Calculated properties

Compound, Symmetry, Theory, Volume-normalised absorption cross-section of a small spherical particle in water over 400–700 nm [μm²/μm³], Volume-normalised absorption cross-section of a small spherical particle in water over 700–1350 nm [μm²/μm³]
SnGaBa2N, P2_1/m, r²SCAN+rVV10, 15, 4.6
Pd2V2C, R-3m, DFT-r2SCAN, 12, 5.0
Ga2Au2Ni, P2_1/m, DFT-r2SCAN, 15, 4.0
Bi2GaBa, P4/mmm, r²SCAN+rVV10, 16, 3.2
Ca5AgSn4, P4/mmm, DFT-r2SCAN, 29, 3.5
NiMg3, Pnma, DFT-r2SCAN, 13, 3.5
Mg4Au2Sn, R-3m, DFT-r2SCAN, 12, 3.3
La6NSe3S2, C2/m, r²SCAN+rVV10, 23, 18